First-principles data

| Crystal | Space group | Case | Functional | Result | lab value |
|---|---|---|---|---|---|
| NaTl3Se4 | I422, No. 97 | element: Na | PBEsol, harmonic | ratio of upper to lower edge frequency of the lowest phonon band gap (PBEsol, 1 if no gap) 1.13; harmonic ZPVE at the GGA-PBEsol level 17.0 meV/atom; vibrational contribution to the entropy at T = 298 K from DFT-PBEsol 403.2 J/(mol K); mean vibration frequency ⟨ω⟩ of sodium atoms with the PBEsol functional 85 cm-1; mean force constant of Na (PBEsol) 10 N/m | - |
| Ba(OH)2·H2O | Pm, No. 6 | - | r²SCAN+rVV10, harmonic | upper bound over lower bound of the lowest forbidden phonon frequency range (DFT-r2SCAN, 1 if there is none) 1.04; r2SCAN ZPE 177.2 meV/atom; phonon entropy at 298 K calculated with r2SCAN 137.6 J/(mol K); molar heat capacity at constant volume at 298 K (harmonic, r²SCAN) 113.6 J/(mol K) | - |
| Zr3Ir3BeP2 | P-62m | - | PBEsol, harmonic | ratio of upper to lower edge frequency of the lowest phonon band gap (PBEsol, 1 if no gap) 1.45; harmonic ZPVE at the GGA-PBEsol level 42.4 meV/atom; vibrational contribution to the entropy at T = 298 K from DFT-PBEsol 252.9 J/(mol K); vibrational heat capacity at 298 K from PBEsol harmonic phonon calculations 198.9 J/(mol K) | - |
| NaYS2 | R-3m, No. 166 | - | GGA-PBEsol | entropy S at T = 298.15 K 121.00 J/(mol K) | - |
| GdScReH6 | F-43m, No. 216 | element: H | a learned potential, harmonic, on a structure that the potential relaxed and DFT didn't | ω_upper/ω_lower of the lowest phonon gap (MLIP, 1 if none) 1.17; E_ZP (ML potential) 137.4 meV/atom; vibrational entropy at 298 K from a machine-learning potential 136.8 J/(mol K); MLIP-predicted mean hydrogen phonon frequency 1037 cm-1; rms displacement of H along one axis at 298 K from a machine-learned potential 0.175 Å | - |
| Rb2Cu2ZrS4 | P42/mcm, No. 132 | element: Cu | PBEsol, harmonic, at constant volume | vibrational heat capacity at 298 K from PBEsol harmonic phonon calculations 208.8 J/(mol K) | - |
| Mo | Im-3m, No. 229 | - | GGA-PBEsol | mean coefficient of linear thermal expansion at T = 300 K 4.980 ppm/K; mode-averaged Grüneisen parameter at T = 300 K 1.643; C_p at 300 K 23.79 J/(mol K); entropy S at T = 298.15 K 28.83 J/(mol K) | linear thermal expansion coefficient = 5.2 10⁻⁶/K (bcc), Grüneisen parameter = 1.58 (at normal volume (V/V0 = 1)), heat capacity = 24.1 J/(mol K) (solid), standard entropy = 6.83 cal/(mol K) (298 K, low-temperature calorimetry) |
| Sr2Pd2Pt2P3 | I-4m2, No. 119 | - | PBEsol, quasi-harmonic to first order, at constant pressure | isobaric heat capacity C_p at 300 K (PBEsol) 214.2 J/(mol K) | - |